Calculated properties

Within r2SCAN meta-GGA, Gd2 Mo1 O6 in No. 142 is found to have a hole eff. mass (ab plane) of 1.6 mₑ.
Within r2SCAN+rVV10, Cu1 Pa1 Rb1 Te3 in No. 63 is found to have a hole mass along the a-axis of 46 mₑ.
Within r2SCAN+U+rVV10, Mn1 O15 P5 in No. 11 is found to have a m_h at 21° to [100] of 18 mₑ, an effective mass of holes in a direction inclined at 2° to [101] of 32 mₑ and an effective hole mass parallel to b of 37 mₑ.
Al1 Ca1 F5 in No. 71 was studied in r2SCAN meta-GGA, where its hole mass along the a-axis equals 3.7 mₑ, its hole effective mass along [001] equals 16 mₑ and its effective hole mass parallel to b equals 39 mₑ.
As2 Li4 Sr1 in No. 166 was studied in r2SCAN meta-GGA, where its hole eff. mass (ab plane) equals 0.42 mₑ and its hole effective mass along [001] equals 1.6 mₑ.
Within r2SCAN meta-GGA, chalcopyrite Ga2AsP in I-42d is found to have a hole eff. mass (ab plane) of 0.39 mₑ and a hole effective mass along [001] of 0.40 mₑ.
Within r2SCAN+U, Mn2(SO4)3 in C2/c is found to have a hole effective mass at 9° from the c axis of 5.9 mₑ, a hole effective mass at 9° from the normal to the bc plane of 25 mₑ and an effective hole mass parallel to b of 27 mₑ.
Within r2SCAN+rVV10, Mg1 Rb1 Te3 U1 in No. 11 is found to have an effective hole mass parallel to b of 0.60 mₑ.
Within r2SCAN meta-GGA, Na6Mo10O33 in P-1 is found to have a m_h* (16° from b) of 6.5 mₑ, a m_h at 8° to [100] of 8.6 mₑ and a m* of holes at 7° from the normal to (001) of 32 mₑ.
Ba1 Cl1 O4 Tc1 in No. 12 was studied in r2SCAN meta-GGA, where its hole effective mass along [001] equals 1.1 mₑ.
Cl1 Cr3 I6 Te1 in No. 156 was studied in r2SCAN+U+rVV10, where its hole eff. mass (ab plane) equals 1.4 mₑ and its hole effective mass along [001] equals 2.6 mₑ.
Within r2SCAN+U, Mg3 O16 V8 Zn1 in No. 5 is found to have an effective mass of holes in a direction inclined at 22° to [101] of 4.1 mₑ, an effective mass of holes in a direction inclined at 22° to [101̄] of 4.2 mₑ and an effective hole mass parallel to b of 15 mₑ.
Co3 O8 Zn2 in No. 186 was studied in r2SCAN+U, where its hole eff. mass (ab plane) equals 8.2 mₑ and its hole effective mass along [001] equals 15 mₑ.
Gd2 O14 Po2 S2 Zn1 in No. 2 was studied in r2SCAN meta-GGA, where its hole mass along the a-axis equals 1.9 mₑ and its effective mass of holes in a direction inclined at 11° to [011̄] equals 26 mₑ.
P4 Sr5 in No. 64 was studied in r2SCAN+rVV10, where its hole effective mass along [001] equals 0.48 mₑ, its effective hole mass parallel to b equals 0.81 mₑ and its hole mass along the a-axis equals 16 mₑ.
Within r2SCAN meta-GGA, Ca1 P2 S6 in No. 15 is found to have a [101̄] hole mass of 0.86 mₑ, a m* of holes at 23° from the normal to (001) of 4.1 mₑ and an effective hole mass parallel to b of 5.4 mₑ.